DFT results

With DFT (r2SCAN), we obtain for NH4P [P21/c, #14] a unit cell volume (Z = 4) of 263.5 Å³.
Calculations on AlTiIrTa [F-43m, #216] with OFR2 (remark: not the ground state) yield a cell volume V (Z = 4) of 248.7 Å³ and a volume per atom of 15.55 Å³.
With PET-OMat-S (machine-learned potential), we obtain for ZnPdRhTa [I-4m2, #119] a unit cell volume of 120.7 Å³ and a number of formula units Z of 2.
Calculations on InPbS2Cl [P21/m, #11] with r2SCAN+rVV10 yield a unit cell volume of 268.3 Å³, a number of formula units Z of 2 and a volume per atom of 26.83 Å³.
Calculations on WZrN2 [P-6m2, #187] with DFT-PBEsol yield a conventional cell volume (Z = 1) of 50.28 Å³ and a volume per atom of 12.57 Å³.
With HSE06+D3, we obtain for InSeCl [Pmmn, #59] a unit cell volume of 158.7 Å³ and a number of formula units Z of 2.
Calculations on ordered ZnS0.8Se0.2 [Imm2, #44] with DFT-PBEsol yield a volume of the unit cell of 396.8 Å³, a number of atoms in the cell of 20 and a volume per atom of 19.84 Å³.
Calculations on CoCdRbF5 [Imma, #74] with PBE+U yield a cell volume of 570.6 Å³ and a number of formula units Z of 4.
With DFT (r2SCAN), we obtain for KGdC2O6 [C2/c, #15] a unit cell volume of 534.0 Å³, a number of atoms in the cell of 40 and a volume per atom of 13.35 Å³.
Calculations on wurtzite AlSb [P63mc] with DFT-PBEsol yield a cell volume V (4 atoms) of 117.3 Å³.
Calculations on Sn2Al4FeSc2 [I4/mmm, #139] with DFT (LDA) yield a unit cell volume (18 atoms) of 321.5 Å³ and a volume per atom of 17.86 Å³.
Calculations on GaAlN2 [P3m1] with DFT-PBE yield a conventional cell volume (4 atoms) of 45.74 Å³ and a volume per atom of 11.44 Å³.
With r2SCAN+rVV10, we obtain for ZnIn2SnO6 [R3] a unit cell volume (hexagonal axes) of 357.9 Å³ and a number of formula units Z of 3.
Calculations on beta-GaSe with DFT (LDA) yield a unit-cell volume of 190.4 Å³ and a number of atoms in the cell of 8.
Calculations on MgPb2O5 [Cmcm, #63] with hybrid DFT (HSE06) yield a volume of the unit cell (Z = 4) of 459.2 Å³ and a volume per atom of 14.35 Å³.
With DFT (r2SCAN), we obtain for Gd2SrK7B15O30 [R32, #155] a volume of the unit cell (hexagonal axes) of 2325 Å³ and a number of formula units Z of 3.
With vdW-DF3-opt2, we obtain for GeSiSe3 [C2/m, #12] a unit cell volume (20 atoms) of 493.4 Å³ and a volume per atom of 24.67 Å³.
Calculations on InGaSSe [P3m1] with PET-OMAD-S+D3(BJ) (machine-learned potential) yield a cell volume of 190.3 Å³ and a number of atoms in the cell of 8.
With DFT (r2SCAN), we obtain for Al5Ga [Cmmm] a unit cell volume of 192.2 Å³ and a number of formula units Z of 2.
With hybrid DFT (HSE06), we obtain for SrCa2Br6 [P-62m, #189] a unit cell volume (9 atoms) of 258.5 Å³.
With rVV10, we obtain for Bi3Mg2As [C2, #5] a volume of the conventional unit cell of 381.9 Å³ and a number of atoms in the cell of 12.
With BEEF-vdW, we obtain for AgY [Cmcm, #63] a volume of the conventional unit cell (Z = 4) of 201.9 Å³.
Calculations on Cs2Cd2W3O12 [R3] with DFT (r2SCAN) yield a unit-cell volume (hexagonal axes) of 1422 Å³ and a number of atoms in the cell of 57.
Calculations on MoVFeO7 [P-1, #2] with PBE+U yield a volume of the unit cell (Z = 2) of 299.4 Å³ and a volume per atom of 14.97 Å³.
With optB86b-vdW, we obtain for VTi2Si3 [Amm2, #38] a cell volume of 167.1 Å³ and a number of formula units Z of 2.
With DFT (r2SCAN), we obtain for Sn2CdBeP4 [I-4, #82] a volume of the unit cell of 360.8 Å³, a number of atoms in the cell of 16 and a volume per atom of 22.55 Å³.
With r2SCAN+rVV10, we obtain for Cs4IrSn8Sb [I4mm] a cell volume V of 1221 Å³ and a number of formula units Z of 2.
With DFT-PBEsol, we obtain for NbScGe [P4/nmm, #129] a conventional cell volume (6 atoms) of 110.8 Å³ and a volume per atom of 18.46 Å³.
With SevenNet-l3i5 (machine-learned potential), we obtain for Ga2PAs [Pmm2] a unit-cell volume of 88.44 Å³ and a number of atoms in the cell of 4.
With r2SCAN+rVV10, we obtain for SnBeTl2Te4 [I-42m, #121] a conventional cell volume (16 atoms) of 491.2 Å³.
With hybrid DFT (HSE06), we obtain for Ti2PtNiCu2Al2 [P-4m2] a unit cell volume of 109.0 Å³ and a number of formula units Z of 1.
Calculations on Bi3CuLa5 [P63/mcm, #193] with DFT-PBEsol yield a volume of the conventional unit cell (Z = 2) of 539.6 Å³ and a volume per atom of 29.98 Å³.